Computed values

tetragonal SrAgO2 (P4/mmm) was studied in r2SCAN, where its α_s (opaque sample) equals 53 %, its luminous transmittance of a 10 nm thick film equals 89 %, its hyperbolic bandwidth equals 1.74 eV and its absorptive part ε_2 of the interband dielectric function averaged from 800 to 2500 nm equals 0.06. Within r2SCAN, CuCoTiS4 (Imma) is found to have an α_s (opaque sample) of 59 %, a luminous transmittance of a 10 nm thick film of 30 %, a hyperbolic bandwidth of 0.00 eV and an absorptive part ε_2 of the interband dielectric function averaged from 800 to 2500 nm of 12. Within r2SCAN+rVV10, trigonal Hg3NbF6 (P-31m) is found to have an α_s (opaque sample) of 35 %, a hyperbolic bandwidth of 3.42 eV and an absorptive part ε_2 of the interband dielectric function averaged from 800 to 2500 nm of 0.43.